Calculated properties

| formula | space group | system | functional | remark | result |
|---|---|---|---|---|---|
| TaNb9 | P4/mmm | +2% biaxial strain in the (001) plane | HSE06 | doubtful: the k-mesh, or the interpolation on it, may be too coarse | density of states within about 0.2 eV of the Fermi level 1.226 states/eV per atom |
| Ga₂B₃As₃Sb₂ | Imm2, orthorhombic | - | PBEsol | - | density of states within about 0.2 eV of the Fermi level 0.142 states/eV per atom |
| NbW | Fd-3m, cubic | - | HSE06 | - | density of states within about 0.2 eV of the Fermi level 0.613 states/eV per atom; mean Fermi velocity 7.959 10⁵ m/s |
| WAl | Fd-3m, cubic | - | LDA | - | density of states within about 0.2 eV of the Fermi level 0.255 states/eV per atom; mean Fermi velocity 4.226 10⁵ m/s |